- InAlN2 (Pna21), (010) surface, 10.0 Å film: HSEsol CBM depth below vacuum 3.81 eV
- MnP4 (Cc), (110) surface, ending in P over P, P, P and MnP2, from the bulk band edges: hybrid DFT (HSE06) CBM depth below vacuum 4.12 eV
- Ta2Ni3S8 (Pbam), (110) surface, ending in Ni over S, S and Ta, from the bulk band edges: hybrid DFT (HSE06) CBM depth below vacuum 4.98 eV
- Ca1 Ir2 P2 (P3_221), (10-10) surface plane, outermost layer P, subsurface Ca, from the bulk band edges: DFT (r2SCAN) CBM depth below vacuum 3.44 eV
- O4 Ta1 V1 (I4_1md), (110) surface plane, outermost layer 2 O, subsurface TaV, from the bulk band edges: r²SCAN+U CBM depth below vacuum 5.12 eV
- Li2HgSiSe4 (I-42m), (100) surface, 11.4 Å film: DFT (r2SCAN) CBM depth below vacuum 3.69 eV
- Mg1 Mo1 O6 Te1, vanadium dopant on a Mo site in a sheet, 1 out of 4: hybrid DFT (HSE06) (remark: doubtful) CBM depth below vacuum 7.66 eV
- 4H-ZnS (P63mc), (10-10) surface, ending in half a plane of Zn2S2 over ZnS, from the bulk band edges: hybrid DFT (HSE06) CBM depth below vacuum 3.47 eV [expt.: ZnS (cubic, F-43m): surface electron affinity 3.9 eV (298 K)]
- La1 N5 Si3 (P2_12_12_1), (001) surface plane, outermost layer N, subsurface LaSiN, from the bulk band edges: hybrid DFT (HSE06) CBM depth below vacuum 1.02 eV
- Ag2 Ba2 Ni1 O2 Se2 (I4/mmm), (001) surface plane, outermost layer half a plane of Se, subsurface Ba, from the bulk band edges: hybrid DFT (HSE06) CBM depth below vacuum 3.66 eV
- Ca2 Fe3 O8 (P-1), (-111) surface plane, outermost layer O, subsurface O and O, from the bulk band edges: r²SCAN+U CBM depth below vacuum 5.57 eV
- ordered Sr0.5Ca0.5Te2 (P4/nbm), (100) surface plane, film 6.8 angstroms in thickness: DFT (LDA) CBM depth below vacuum 4.25 eV
- Sr2ZnPAs (P21/m), (100) surface, 7.0 Å film: SOGGA CBM depth below vacuum 2.63 eV
- MgH4C4O6 (C2/c), (11-1) surface, ending in MgH over 2 O, from the bulk band edges: DFT (r2SCAN) CBM depth below vacuum 2.14 eV
- ordered Mg0.5Zn0.5Te (I-42d), (110) surface plane, outermost layer Te, subsurface MgZn, from the bulk band edges: r²SCAN+rVV10 CBM depth below vacuum 3.31 eV
- HfNBr (Pmmn), (001) surface, ending in Br over Hf, from the bulk band edges: r²SCAN+rVV10 CBM depth below vacuum 3.87 eV